Computed values

Within DFT (r2SCAN), FeCu2SiS4 (#121) is found to have a rms displacement along one axis at 298 K (Cu) of 0.117 Å, a rms displacement along one axis at 298 K (Fe) of 0.101 Å, a rms displacement along one axis at 298 K (Si) of 0.083 Å and a rms displacement along one axis at 298 K (S) of 0.090 Å.

Within r2SCAN+rVV10, BeCsCl3 (#12) is found to have a rms displacement along one axis at 298 K (Cs) of 0.168 Å, a rms displacement along one axis at 298 K (Be) of 0.151 Å and a rms displacement along one axis at 298 K (Cl) of 0.168 Å.

Within DFT (r2SCAN), Ga2MnSe4 (#121) is found to have a rms displacement along one axis at 298 K (Mn) of 0.118 Å, a rms displacement along one axis at 298 K (Ga) of 0.106 Å and a rms displacement along one axis at 298 K (Se) of 0.106 Å.

Within DFT (r2SCAN), ZnMgCaF6 (#163) is found to have a rms displacement along one axis at 298 K (Ca) of 0.088 Å, a rms displacement along one axis at 298 K (Mg) of 0.089 Å, a rms displacement along one axis at 298 K (Zn) of 0.090 Å and a rms displacement along one axis at 298 K (F) of 0.109 Å.